Computed values

- Sr2Pd4Ga3Si (P-4m2): r2SCAN volume-normalised absorption cross-section of a small spherical particle in water over 400–700 nm 34 μm²/μm³, volume-normalised absorption cross-section of a small spherical particle in water over 700–1350 nm 4.0 μm²/μm³
- CoNi5Zn4 (P4/mmm, tetragonal): r2SCAN volume-normalised absorption cross-section of a small spherical particle in water over 400–700 nm 22 μm²/μm³, volume-normalised absorption cross-section of a small spherical particle in water over 700–1350 nm 4.1 μm²/μm³
- Ga4Sn (C2/m, monoclinic): r2SCAN volume-normalised absorption cross-section of a small spherical particle in water over 400–700 nm 7.6 μm²/μm³, volume-normalised absorption cross-section of a small spherical particle in water over 700–1350 nm 1.7 μm²/μm³
- MoNi (P21/m, monoclinic): r2SCAN volume-normalised absorption cross-section of a small spherical particle in water over 400–700 nm 8.5 μm²/μm³, volume-normalised absorption cross-section of a small spherical particle in water over 700–1350 nm 3.4 μm²/μm³